First-principles data

Within r2SCAN + spin-orbit coupling, holes in BaCuBi (P63/mmc) (remark: The undoped crystal's own electrons and holes change the coefficient by 10 μV/K or more up to 10²⁰ per cm³ at 300 K, up to 10²⁰ at 600 K and up to 10²⁰ at 900 K, and the second set's often at heavier doping and lower temperature too. Those values, of which some even have their sign reversed, hang on the overlap, and on giving electrons and holes the same relaxation time. r2SCAN can close a real gap) is found to have a S (300 K, doping 1e+18 cm⁻³) of -20 uV/K, a S (300 K, doping 1e+19 cm⁻³) of -18 uV/K and a S (300 K, doping 1e+20 cm⁻³) of 14 uV/K.